First-principles data

When ScWF₆ (Fm3̄m) is calculated with r2SCAN+SOC, the DOS within ~0.2 eV of EF is 0.981 states/eV per atom. We ran GGA-PBEsol on Cu₂Te₂S (C2/m) and found that its DOS within ~0.2 eV of EF is 0.467 states/eV per atom, its polycrystalline shear modulus in the Voigt-Reuss-Hill approximation is 13.03 GPa, its E_Hill is 36.82 GPa, its Poisson's ratio from the Hill-averaged bulk and shear moduli is 0.413, its longitudinal sound velocity vl (polycrystalline) is 3.734 km s⁻¹ and its transverse wave speed cT in a polycrystalline solid is 1.440 km s⁻¹. When HfPdNiCu (Pmmm) is calculated with LDA, the DOS within ~0.2 eV of EF is 0.720 states/eV per atom and the Fermi velocity averaged over the Fermi surface is 3.131 10⁵ m/s. We ran r²SCAN on Ba₂Sr₂LiZn (Amm2) and found that its DOS within ~0.2 eV of EF is 1.137 states/eV per atom. We ran BEEF-vdW on V₅Te₄ (I4/m) (at 1.5 GPa) (remark: doubtful) and found that its DOS within ~0.2 eV of EF is 1.006 states/eV per atom, its spin polarisation near the Fermi level is 19.37 % and its largest atomic spin magnetic moment is 1.291 μ_B. When ScWO₄ (Cmmm) is calculated with GGA-PBEsol, the DOS within ~0.2 eV of EF is 0.341 states/eV per atom, the polycrystalline shear modulus in the Voigt-Reuss-Hill approximation is 88.22 GPa, the E_Hill is 232.7 GPa, the Poisson's ratio from the Hill-averaged bulk and shear moduli is 0.319, the longitudinal sound velocity vl (polycrystalline) is 6.857 km s⁻¹ and the transverse wave speed cT in a polycrystalline solid is 3.538 km s⁻¹. We ran r2SCAN+SOC on La₆Cu₃Ni (Amm2) (ε_[010] = -0.5%, uniaxial) and found that its DOS within ~0.2 eV of EF is 0.955 states/eV per atom. When HfRh₅ (Cmmm) ((001) biaxial strain, ε = +1%) is calculated with HSE, the DOS within ~0.2 eV of EF is 0.713 states/eV per atom, the strain energy per atom is 3.577 meV/atom and the avg. in-plane stress (+ = tension) is 3.834 GPa. We ran LDA on 1T-VTe₂ (P3̄m1) ((0001) biaxial strain, ε = -3%) and found that its DOS within ~0.2 eV of EF is 0.870 states/eV per atom, its Fermi velocity averaged over the Fermi surface is 2.864 10⁵ m/s, its spin polarisation near the Fermi level is -2.09 % and its largest atomic spin magnetic moment is 0.345 μ_B. When FePdNi6 (P4/mmm) is calculated with WC, the DOS within ~0.2 eV of EF is 1.219 states/eV per atom, the spin polarisation near the Fermi level is -67.59 % and the largest atomic spin magnetic moment is 2.810 μ_B. We ran MS2 on VRu₂ (Immm) (biaxially strained by +1.6% in the (100) plane, cell otherwise fixed) and found that its DOS within ~0.2 eV of EF is 1.316 states/eV per atom and its Fermi velocity averaged over the Fermi surface is 3.277 10⁵ m/s. When Nb₂Cu₃ (I4/mmm) is calculated with GGA-PBEsol, the DOS within ~0.2 eV of EF is 0.667 states/eV per atom.